At the HSE06 level, chalcopyrite AgAlSe2 shows a cell volume (16 atoms) of 395.5 Å³.

According to HSE06, MgAs2O4 in P42/mbc has a volume of the unit cell (Z = 4) of 395.1 Å³ and a volume per atom of 14.11 Å³.

According to r2SCAN+rVV10, Co in Fm-3m has a conventional cell volume (4 atoms) of 42.98 Å³.

At the r2SCAN+rVV10 level, monoclinic La6Bi3AsTe2 in C2/m, no. 12 shows a volume of the unit cell of 822.2 Å³ and a number of atoms in the cell of 24.

At the LDA level, monoclinic Ge3Si5 in Pm, no. 6 shows a volume of the unit cell of 165.0 Å³ and a number of formula units Z of 1.

According to r2SCAN, Ti6C4As in Cmcm has a unit cell volume (44 atoms) of 522.7 Å³.

At the LDA level, hexagonal GaB2 in P6/mmm, no. 191 shows a unit cell volume of 27.27 Å³, a number of formula units Z of 1 and a volume per atom of 9.089 Å³.

At the RPBE level, orthorhombic Ni3(BO3)2 in Pnnm, no. 58 shows a unit cell volume of 212.1 Å³ and a number of formula units Z of 2.

According to PBEsol, trigonal Be2CdZnO4 in P3m1, no. 156 has a unit cell volume of 80.02 Å³ and a number of atoms in the cell of 8.

At the rVV10 level, Hf4C2SbTe in P-6m2 shows a volume of the conventional unit cell of 144.0 Å³ and a number of atoms in the cell of 8.

At the PBE level, NaTl-type LiZn in Fd-3m, no. 227 shows a volume of the unit cell of 226.8 Å³ and a number of formula units Z of 8.

At the PBEsol level, monoclinic PtPdSi2 in P21/m, no. 11 shows a cell volume (Z = 2) of 117.6 Å³ and a volume per atom of 14.71 Å³.

According to r2SCAN, WCoAl5 in P4/mmm has a unit cell volume of 103.3 Å³ and a number of formula units Z of 1.

At the HSE06 level, AgAu2Cu2 in C2/m shows a volume of the conventional unit cell of 154.9 Å³, a number of formula units Z of 2 and a volume per atom of 15.49 Å³.

According to r2SCAN+U+rVV10, NiTc2O8 in C2/m has a unit cell volume (22 atoms) of 314.2 Å³ and a volume per atom of 14.28 Å³.

According to SG4, Sc2S in P4/nmm has a unit cell volume of 120.3 Å³ and a number of formula units Z of 2.